- Mg15SnGe8Si8N32 (P1): r2SCANh unit cell volume (64 atoms) 716.2 Å³, volume per atom 11.19 Å³
- InGa2N2Sb (Cm, monoclinic): HSE unit cell volume 464.0 Å³, number of atoms in the cell 24, volume per atom 19.33 Å³
- Ca7Mg6 (P6/mmm): r²SCAN unit cell volume (13 atoms) 430.8 Å³
- SmScF6 (Imma): GGA-PBE unit cell volume 782.1 Å³, number of atoms in the cell 32
- MgAs2O6 (P-31m): GGA-PBEsol unit cell volume (9 atoms) 91.30 Å³, volume per atom 10.14 Å³
- Y3Se2S2 (C2/m, monoclinic): GGA-PBEsol unit cell volume 341.9 Å³, number of formula units Z 2
- YF3 (Pm-3m, cubic): GGA-PBEsol unit cell volume 81.22 Å³, number of atoms in the cell 4, volume per atom 20.30 Å³
- Li3Ga2AlO6 (C2/m, monoclinic): WC unit cell volume 210.3 Å³, number of formula units Z 2